## B4AsP3 (I-42m), temperature: 300
Boltzmann equation in the hybrid HSE06 results
mean lattice thermal conductivity in HSE06 at 300 K: 309.5 W/(m K)
lattice thermal conductivity in its worst direction at 300 K by the Boltzmann equation in HSE06: 287.81 W/(m K)
ratio of the best direction's lattice thermal conductivity to the worst's at 300 K by the Boltzmann equation in HSE06: 1.11
mean width of the phonons, as a share of their frequency, at 300 K by the Boltzmann equation in HSE06: 0.10 %
share of the lattice thermal conductivity that is tunnelling between modes at 300 K by the Boltzmann equation in HSE06: 0.00 %

## sphalerite (zinc sulfide), temperature: 300
Boltzmann equation in the hybrid HSE06 results
mean lattice thermal conductivity in HSE06 at 300 K: 35.5 W/(m K)
lattice thermal conductivity in its worst direction at 300 K by the Boltzmann equation in HSE06: 35.46 W/(m K)
ratio of the best direction's lattice thermal conductivity to the worst's at 300 K by the Boltzmann equation in HSE06: 1.00
mean width of the phonons, as a share of their frequency, at 300 K by the Boltzmann equation in HSE06: 1.93 %
share of the lattice thermal conductivity that is tunnelling between modes at 300 K by the Boltzmann equation in HSE06: 1.01 %
experiment: thermal conductivity = 27 W/(m K) (cubic, single crystal, undoped)

## Bi<sub>2</sub>MnO<sub>4</sub> (#14), temperature: 300
Boltzmann equation in the hybrid HSE06 results
remark: without scattering by spins
mean lattice thermal conductivity in HSE06 at 300 K: 1.37 W/(m K)
lattice thermal conductivity in its worst direction at 300 K by the Boltzmann equation in HSE06: 1.09 W/(m K)
ratio of the best direction's lattice thermal conductivity to the worst's at 300 K by the Boltzmann equation in HSE06: 1.75

## ZnMnSi<sub>2</sub>O<sub>6</sub> (#14), temperature: 300
Boltzmann equation in the hybrid HSE06 results
remark: without scattering by spins
mean lattice thermal conductivity in HSE06 at 300 K: 2.77 W/(m K)
lattice thermal conductivity in its worst direction at 300 K by the Boltzmann equation in HSE06: 1.80 W/(m K)
ratio of the best direction's lattice thermal conductivity to the worst's at 300 K by the Boltzmann equation in HSE06: 2.59